Computed values

r2SCAN+rVV10 with HSE06 band edges predicts that a Co_Mg center in Mg2CdZnSe4 (I-42m) has a transition level above valence band (+1/0) of 0.24 eV, a transition level below conduction band (+1/0) of 2.47 eV, a transition level above valence band (0/-1) of 2.69 eV and a transition level below conduction band (0/-1) of 0.03 eV.

hybrid DFT (HSE06) gives S on O's site next to interstitial H in monoclinic HfO2 (P21/c) (remark: S_O–H_i(+5) may not be converged; a level of S_O–H_i may be missing) a transition level above valence band (+5/+3) of 1.21 eV and a transition level below conduction band (+5/+3) of 4.48 eV.